Computed values

cubic Mn2La2O7 [Fd-3m] | r2SCAN+U | bulk modulus B 177 GPa
orthorhombic AlBeBO4 [Pnma] | r²SCAN | calculated smallest direct gap 6.99 eV